Computed values

With DFT-PBEsol, we obtain for InGa2AlSb4 (C2/m) a unit-cell volume of 389.3 Å³ and a number of formula units Z of 2.